| formula | symmetry | system | theory | direction-averaged lattice thermal conductivity κ_lat at 300 K from the phonon BTE with a machine learning potential and one element's atomic mass altered [W m⁻¹ K⁻¹] | largest principal value of the MLIP-BTE lattice thermal conductivity tensor at 300 K after mass substitution on one element [W m⁻¹ K⁻¹] | smallest principal value of the MLIP-based BTE lattice thermal conductivity tensor at 300 K with the mass of one element artificially altered [W m⁻¹ K⁻¹] | ratio of maximum to minimum directional lattice thermal conductivity at 300 K from the Boltzmann transport equation with a machine learning potential and a modified atomic mass for one element | average isotopically pure lattice thermal conductivity at 300 K (BTE, machine-learning potential, atomic mass of one element changed) [W m⁻¹ K⁻¹] | average phonon linewidth-to-frequency ratio at 300 K from the Boltzmann transport equation using a machine-learned potential with the mass of one element altered [%] |
|---|---|---|---|---|---|---|---|---|---|
| MgNiGe3O8 | R-3m | temperature: 300, mass of: Ge, mass: 58.7 | Boltzmann equation in PET-OMat, on a structure that the potential relaxed and DFT didn't, with Ge's mass set to 58.7 | 10.72 | 13.77 | 4.62 | 2.98 | 10.92 | 2.07 |